* tetragonal SrLiN in I4mm: DFT (r2SCAN) cell volume 95.42 Å³, number of formula units Z 2
* orthorhombic AlCrTa2O8 in Cmm2: PBE0 unit cell volume 253.2 Å³, number of atoms in the cell 24
* hexagonal Au3Ag in P6_3/mmc: EAM (force field) unit-cell volume 135.1 Å³, number of formula units Z 2
* hexagonal OsB: TM unit cell volume (2 atoms) 20.44 Å³
* monoclinic MnPtS2O8 in C2/m: DFT-PBEsol volume of the unit cell 299.9 Å³, number of formula units Z 2, volume per atom 12.50 Å³
* orthorhombic FeOBr in Pmmn: r2SCAN+U conventional cell volume 112.7 Å³, number of formula units Z 2
* WGeSiO6 in P2: DFT-PBE unit cell volume 148.1 Å³, number of formula units Z 1
* tetragonal Al3AsSb2 in I-4m2: PET-OMAD-S+D3(BJ) (machine-learned potential) cell volume (12 atoms) 313.2 Å³
* hexagonal Pr2O3: RPBE unit cell volume (5 atoms) 83.55 Å³
* orthorhombic TiNbGe2Si2 in F222: DFT-PBEsol volume of the unit cell (Z = 4) 357.6 Å³
* Ti3SiO in Cmcm: DFT-PBEsol unit-cell volume (Z = 4) 253.9 Å³, volume per atom 12.69 Å³
* face-centered cubic Ru: PET-MAD-S 1.6 (machine-learned potential) unit cell volume (4 atoms) 54.36 Å³
* monoclinic AlIn2P2As in Cm: PET-MAD-S 1.6+D3(BJ) (machine-learned potential) volume of the unit cell (24 atoms) 584.8 Å³
* LuCd4O(BO3)3 in Cm: HSEsol conventional cell volume (36 atoms) 412.2 Å³
* cubic Cu6SnO8 in Fm-3m: r2SCAN+U unit cell volume 770.4 Å³, number of atoms in the cell 60
* orthorhombic ZrHf2TiO8 in C222: MACE-MPA-0 (machine-learned potential) volume of the unit cell (24 atoms) 331.4 Å³, volume per atom 13.81 Å³